formula  symmetry  method  magnetic moment [μB/atom]
Mn3Fe2Sb(PO4)6  P1, triclinic  r2SCAN+U  0.00